Simulation summary

Zr2GaC (P6_3/mmc, no. 194) by r²SCAN => total spin moment per formula unit 0.00 μB
L21 Rh2MnSn by OFR2 (remark: in its own antiferromagnetic order) => total spin moment per formula unit 0.00 μB
MgAgSn (F-43m, no. 216) by r2SCAN+rVV10 => total spin moment per formula unit 0.00 μB
PuOs2Si2 (I4/mmm, no. 139) by r²SCAN => total spin moment per formula unit 5.45 μB
FePbGeTaO6 (F-43m, no. 216) by BLYP (remark: another spin order may be lower) => total spin moment per formula unit 5.00 μB
La3AgSnS7 (P6_3, no. 173) by r2SCANh => total spin moment per formula unit 0.00 μB
Rb2IrCl6 (Fm-3m, no. 225) by r2SCAN+rVV10 => total spin moment per formula unit 1.00 μB